triclinic Li3Nb4O12 [P1, triclinic] was studied in r2SCAN meta-GGA, where its elastic tensor component C11 equals 163 GPa, its elastic tensor component C12 equals 50.7 GPa, its elastic tensor component C13 equals 69.8 GPa, its elastic tensor component C22 equals 158 GPa, its elastic tensor component C23 equals 55.4 GPa and its elastic tensor component C33 equals 213 GPa. Within r2SCAN meta-GGA, Cu2BeSnS4 [I-42m] is found to have an elastic tensor component C11 of 114 GPa, an elastic tensor component C12 of 69.8 GPa, an elastic tensor component C13 of 65.1 GPa, an elastic tensor component C33 of 114 GPa, an elastic tensor component C44 of 49.5 GPa and an elastic tensor component C66 of 53.1 GPa. triclinic C10H10Br2N2O3 [P-1, triclinic] was studied in r2SCAN+rVV10, where its elastic tensor component C24 equals 0.2 GPa, its elastic tensor component C25 equals -0.3 GPa, its elastic tensor component C26 equals -1.9 GPa, its elastic tensor component C34 equals 2.5 GPa, its elastic tensor component C35 equals -4.5 GPa and its elastic tensor component C36 equals 0.4 GPa. Within r2SCAN meta-GGA, SrVSeO6 [P-31c] is found to have an elastic tensor component C11 of 258 GPa, an elastic tensor component C12 of 128 GPa, an elastic tensor component C13 of 53.7 GPa, an elastic tensor component C33 of 127 GPa, an elastic tensor component C44 of 41.7 GPa and an elastic tensor component C15 of 22.5 GPa. monoclinic Bi2WO4(TeO3)2 [C2/c, monoclinic] was studied in r2SCAN+rVV10, where its elastic tensor component C44 equals 28.0 GPa, its elastic tensor component C55 equals 35.2 GPa, its elastic tensor component C66 equals 34.9 GPa, its elastic tensor component C15 equals -4.8 GPa, its elastic tensor component C25 equals -1.6 GPa and its elastic tensor component C35 equals 11.4 GPa. Within r2SCAN+rVV10, cubic SnTe [Pm-3m, cubic] is found to have an elastic tensor component C11 of 77.5 GPa, an elastic tensor component C12 of 29.8 GPa and an elastic tensor component C44 of 1.1 GPa. tetragonal MgTaRhIr [I-4m2, tetragonal] was studied in r2SCAN meta-GGA, where its elastic tensor component C11 equals 317 GPa, its elastic tensor component C12 equals 162 GPa, its elastic tensor component C13 equals 181 GPa, its elastic tensor component C33 equals 321 GPa, its elastic tensor component C44 equals 118 GPa and its elastic tensor component C66 equals 142 GPa. tetragonal TiFePd2 [P4/mmm, tetragonal] was studied in r2SCAN meta-GGA, where its elastic tensor component C11 equals 236 GPa, its elastic tensor component C12 equals 153 GPa, its elastic tensor component C13 equals 123 GPa, its elastic tensor component C33 equals 281 GPa, its elastic tensor component C44 equals 104 GPa and its elastic tensor component C66 equals 137 GPa. Within r2SCAN meta-GGA, Sc6SiTe3Se2 [C2/m] is found to have an elastic tensor component C11 of 130 GPa, an elastic tensor component C12 of 38.1 GPa, an elastic tensor component C13 of 49.1 GPa, an elastic tensor component C22 of 130 GPa, an elastic tensor component C23 of 49.9 GPa and an elastic tensor component C33 of 126 GPa. Within r2SCAN+rVV10, orthorhombic La2AgSe [Cmcm, orthorhombic] is found to have an elastic tensor component C11 of 94.2 GPa, an elastic tensor component C12 of 29.0 GPa, an elastic tensor component C13 of 69.6 GPa, an elastic tensor component C22 of 103 GPa, an elastic tensor component C23 of 40.5 GPa and an elastic tensor component C33 of 95.7 GPa. Within r2SCAN meta-GGA, Y2MgIrO6 [P21/c] is found to have an elastic tensor component C46 of -3.7 GPa. Within r2SCAN meta-GGA, monoclinic Y2IrGa3 [Cm, monoclinic] is found to have an elastic tensor component C44 of 55.7 GPa, an elastic tensor component C55 of 41.4 GPa, an elastic tensor component C66 of 59.3 GPa, an elastic tensor component C15 of -1.6 GPa, an elastic tensor component C25 of 13.2 GPa and an elastic tensor component C35 of 5.3 GPa. Within r2SCAN+U, tetragonal ScZrMoO6 [P42nm, tetragonal] is found to have an elastic tensor component C11 of 269 GPa, an elastic tensor component C12 of 184 GPa, an elastic tensor component C13 of 155 GPa, an elastic tensor component C33 of 388 GPa, an elastic tensor component C44 of 95.8 GPa and an elastic tensor component C66 of 192 GPa. Within r2SCAN meta-GGA, monoclinic Cu3SnSe2S2 [C2, monoclinic] is found to have an elastic tensor component C11 of 109 GPa, an elastic tensor component C12 of 63.3 GPa, an elastic tensor component C13 of 50.0 GPa, an elastic tensor component C22 of 93.7 GPa, an elastic tensor component C23 of 64.0 GPa and an elastic tensor component C33 of 109 GPa. Within r2SCAN+rVV10, monoclinic RbK2TlBr4 [P2/m, monoclinic] is found to have an elastic tensor component C46 of 7.9 GPa. Within r2SCAN meta-GGA, HoAsO4 [I41/amd] is found to have an elastic tensor component C11 of 269 GPa, an elastic tensor component C12 of 44.4 GPa, an elastic tensor component C13 of 98.9 GPa, an elastic tensor component C33 of 342 GPa, an elastic tensor component C44 of 69.5 GPa and an elastic tensor component C66 of 21.8 GPa. triclinic V2O5 [P-1, triclinic] was studied in r2SCAN meta-GGA, where its elastic tensor component C24 equals -9.2 GPa, its elastic tensor component C25 equals 3.1 GPa, its elastic tensor component C26 equals -18.6 GPa, its elastic tensor component C34 equals -6.3 GPa, its elastic tensor component C35 equals -10.3 GPa and its elastic tensor component C36 equals -18.0 GPa. YMgRh2Si2 [P-3m1] was studied in r2SCAN meta-GGA, where its elastic tensor component C11 equals 246 GPa, its elastic tensor component C12 equals 94.5 GPa, its elastic tensor component C13 equals 65.0 GPa, its elastic tensor component C33 equals 184 GPa, its elastic tensor component C44 equals 62.9 GPa and its elastic tensor component C14 equals 23.8 GPa. Within r2SCAN+U, orthorhombic InCrO3 [Pnma, orthorhombic] is found to have an elastic tensor component C44 of 84.9 GPa, an elastic tensor component C55 of 112 GPa and an elastic tensor component C66 of 93.6 GPa. Within r2SCAN meta-GGA, KPbB5O9 [P21/c] is found to have an elastic tensor component C44 of 14.6 GPa, an elastic tensor component C55 of 28.9 GPa, an elastic tensor component C66 of 28.0 GPa, an elastic tensor component C15 of -6.1 GPa, an elastic tensor component C25 of 1.3 GPa and an elastic tensor component C35 of -6.7 GPa. Within r2SCAN meta-GGA, hexagonal PdPtAg2 [P63/mmc, hexagonal] is found to have an elastic tensor component C11 of 264 GPa, an elastic tensor component C12 of 126 GPa, an elastic tensor component C13 of 108 GPa, an elastic tensor component C33 of 249 GPa and an elastic tensor component C44 of 34.5 GPa. monoclinic Y4AuSe2S [P2/m, monoclinic] was studied in r2SCAN meta-GGA, where its elastic tensor component C46 equals 18.5 GPa. Within r2SCAN meta-GGA, Rh3Zn2Ge [P-3m1] is found to have an elastic tensor component C11 of 328 GPa, an elastic tensor component C12 of 158 GPa, an elastic tensor component C13 of 140 GPa, an elastic tensor component C33 of 341 GPa, an elastic tensor component C44 of 83.6 GPa and an elastic tensor component C14 of 10.7 GPa. Ba3Sr2CaS6 [C2/m] was studied in r2SCAN+rVV10, where its elastic tensor component C11 equals 88.2 GPa, its elastic tensor component C12 equals 27.5 GPa, its elastic tensor component C13 equals 35.9 GPa, its elastic tensor component C22 equals 88.1 GPa, its elastic tensor component C23 equals 35.9 GPa and its elastic tensor component C33 equals 84.4 GPa. rhombohedral CaBi2HfO6 [R3, rhombohedral] was studied in r2SCAN meta-GGA, where its elastic tensor component C11 equals 138 GPa, its elastic tensor component C12 equals 92.5 GPa, its elastic tensor component C13 equals 29.0 GPa, its elastic tensor component C33 equals 91.6 GPa, its elastic tensor component C44 equals 28.2 GPa and its elastic tensor component C14 equals 12.6 GPa. triclinic Ca(VO)2(PO4)2·4H2O [P1, triclinic] was studied in r2SCAN+U, where its elastic tensor component C45 equals -0.2 GPa, its elastic tensor component C46 equals 2.9 GPa and its elastic tensor component C56 equals 1.4 GPa. cubic ScPt7 [Fm-3m, cubic] was studied in r2SCAN meta-GGA, where its elastic tensor component C11 equals 313 GPa, its elastic tensor component C12 equals 207 GPa and its elastic tensor component C44 equals 85.3 GPa. monoclinic Ru2GeP [P21/c, monoclinic] was studied in r2SCAN meta-GGA, where its elastic tensor component C11 equals 248 GPa, its elastic tensor component C12 equals 165 GPa, its elastic tensor component C13 equals 153 GPa, its elastic tensor component C22 equals 379 GPa, its elastic tensor component C23 equals 161 GPa and its elastic tensor component C33 equals 412 GPa. Within r2SCAN meta-GGA, NASICON-type MgTi4(PO4)6 is found to have an elastic tensor component C15 of -2.3 GPa. monoclinic Ba8Sn2Bi [C2/m, monoclinic] was studied in r2SCAN meta-GGA, where its elastic tensor component C44 equals 13.5 GPa, its elastic tensor component C55 equals 7.7 GPa, its elastic tensor component C66 equals 13.4 GPa, its elastic tensor component C15 equals -0.8 GPa, its elastic tensor component C25 equals -1.2 GPa and its elastic tensor component C35 equals -1.8 GPa. Within r2SCAN+U, monoclinic CoMnO4 [C2/c, monoclinic] is found to have an elastic tensor component C46 of 1.7 GPa. monoclinic CaGe(BO3)2 [C2/c, monoclinic] was studied in r2SCAN meta-GGA, where its elastic tensor component C44 equals 65.1 GPa, its elastic tensor component C55 equals 71.6 GPa, its elastic tensor component C66 equals 113 GPa, its elastic tensor component C15 equals 51.5 GPa, its elastic tensor component C25 equals 20.5 GPa and its elastic tensor component C35 equals 21.0 GPa.